Computed values

- inverse spinel CuFe2O4 (Imma): revPBE+D3 (remark: D3 may have made this false) spin moment of Cu 0.49 μB, spin moment of Fe 3.50 μB